Calculated properties

Within r2SCAN + spin-orbit coupling, Sr3Rh2O6 in R-3c is found to have a spin-orbit-induced spin splitting in the valence band of 0.00 meV, a coefficient α of the SOC-induced valence-band spin splitting of 0.00 eV Å, a spin splitting of the conduction band of 0.00 meV and a conduction-band spin-splitting constant α of 0.00 eV Å. Within r2SCAN + spin-orbit coupling, Fr2SrTa2O7 in I4/mmm is found to have a spin-orbit-induced spin splitting in the valence band of 0.00 meV, a coefficient α of the SOC-induced valence-band spin splitting of 0.00 eV Å, a spin splitting of the conduction band of 0.00 meV and a conduction-band spin-splitting constant α of 0.00 eV Å. Ag2PbZrCl8 in P-1 was studied in r2SCAN + spin-orbit coupling, where its spin-orbit-induced spin splitting in the valence band equals 0.00 meV, its coefficient α of the SOC-induced valence-band spin splitting equals 0.00 eV Å, its spin splitting of the conduction band equals 0.00 meV and its conduction-band spin-splitting constant α equals 0.00 eV Å. Within r2SCAN + spin-orbit coupling, Sr3Mg2Cu2P4 in P-3m1 is found to have a spin-orbit-induced spin splitting in the valence band of 0.00 meV, a coefficient α of the SOC-induced valence-band spin splitting of 0.00 eV Å, a spin splitting of the conduction band of 0.00 meV and a conduction-band spin-splitting constant α of 0.00 eV Å. C8H14O12Sr2 in P21/c was studied in r2SCAN + spin-orbit coupling, where its spin-orbit-induced spin splitting in the valence band equals 0.00 meV, its coefficient α of the SOC-induced valence-band spin splitting equals 0.00 eV Å, its spin splitting of the conduction band equals 0.00 meV and its conduction-band spin-splitting constant α equals 0.00 eV Å. CaYb(CN2)I2 in Cm was studied in r2SCAN + spin-orbit coupling, where its spin-orbit-induced spin splitting in the valence band equals 43 meV, its spin splitting of the conduction band equals 5 meV and its conduction-band spin-splitting constant α equals 0.10 eV Å. Within r2SCAN + spin-orbit coupling, H3O2 in C2/c is found to have a spin-orbit-induced spin splitting in the valence band of 0.00 meV, a coefficient α of the SOC-induced valence-band spin splitting of 0.00 eV Å, a spin splitting of the conduction band of 0.00 meV and a conduction-band spin-splitting constant α of 0.00 eV Å. barium ditelluride in C2/c was studied in r2SCAN + spin-orbit coupling, where its spin-orbit-induced spin splitting in the valence band equals 0.00 meV, its coefficient α of the SOC-induced valence-band spin splitting equals 0.00 eV Å, its spin splitting of the conduction band equals 0.00 meV and its conduction-band spin-splitting constant α equals 0.00 eV Å. C6H4N2O2S3 in P21/c was studied in r2SCAN + spin-orbit coupling, where its spin-orbit-induced spin splitting in the valence band equals 0.00 meV, its coefficient α of the SOC-induced valence-band spin splitting equals 0.00 eV Å, its spin splitting of the conduction band equals 0.00 meV and its conduction-band spin-splitting constant α equals 0.00 eV Å. Within r2SCAN + spin-orbit coupling, sodium tetrasulfide in I-42d is found to have a spin-orbit-induced spin splitting in the valence band of 0.00 meV and a spin splitting of the conduction band of 2 meV. Cs2SbI5 in I4mm was studied in r2SCAN + spin-orbit coupling, where its spin-orbit-induced spin splitting in the valence band equals 34 meV, its coefficient α of the SOC-induced valence-band spin splitting equals 0.41 eV Å, its spin splitting of the conduction band equals 22 meV and its conduction-band spin-splitting constant α equals 0.28 eV Å. Within r2SCAN + spin-orbit coupling, CsRbPbCl4 in I4mm is found to have a spin-orbit-induced spin splitting in the valence band of 0.00 meV, a coefficient α of the SOC-induced valence-band spin splitting of 0.23 eV Å, a spin splitting of the conduction band of 23 meV and a conduction-band spin-splitting constant α of 0.70 eV Å.